{"compound": "antiperovskite Sr₃PbO", "method": "GGA-PBEsol", "directionally averaged linear coefficient of thermal expansion (CTE) at 300 K [10⁻⁶/K]": 16.20, "heat-capacity-weighted average of the mode Grüneisen parameters at 300 K": 1.530, "isobaric heat capacity at 300 K [J/(mol K)]": 121.75, "298.15 K entropy [J/(mol K)]": 204.25}
{"compound": "palladium (Pd)", "method": "PET-OMAD-S (machine-learned potential)", "directionally averaged linear coefficient of thermal expansion (CTE) at 300 K [10⁻⁶/K]": 13.07, "heat-capacity-weighted average of the mode Grüneisen parameters at 300 K": 2.966, "isobaric heat capacity at 300 K [J/(mol K)]": 24.66, "298.15 K entropy [J/(mol K)]": 35.59, "measured": "linear thermal expansion coefficient 11.2 10⁻⁶/K, Grüneisen parameter 2.23 (fcc, 298 K, from expansion, compressibility and heat capacity), heat capacity 25.9 J/(mol K) (273 to 373 K), standard entropy 37.6 J/(mol K) (298 K)"}